Calculated properties

compound; space group; method; result
Ba2Bi2Si4O13; C2/c; r2SCAN meta-GGA; "pressure derivative of the band gap 34.2 meV/GPa; calculated change in band gap per unit volumetric strain -2.18 eV; calculated direct-gap volume deformation potential a_V -1.34 eV; hydrostatic bulk modulus 63.6 GPa"
KCuAlF6; Pnma; r2SCAN meta-GGA; "pressure derivative of the band gap 18.4 meV/GPa; calculated change in band gap per unit volumetric strain -0.99 eV; calculated direct-gap volume deformation potential a_V -0.99 eV; slope of ln(magnetic moment) vs. ln(volume) -0.02; hydrostatic bulk modulus 53.9 GPa"
monoclinic K2NiZr2F12·6H2O; P2_1/c; r2SCAN+U; "pressure derivative of the band gap -44.8 meV/GPa; calculated change in band gap per unit volumetric strain 1.21 eV; calculated direct-gap volume deformation potential a_V 0.37 eV; slope of ln(magnetic moment) vs. ln(volume) -0.01; hydrostatic bulk modulus 27.0 GPa"
KPt2Te3; R-3m; r2SCAN+rVV10; "pressure derivative of the band gap -117 meV/GPa; calculated change in band gap per unit volumetric strain 3.10 eV; calculated direct-gap volume deformation potential a_V 3.10 eV; hydrostatic bulk modulus 26.4 GPa"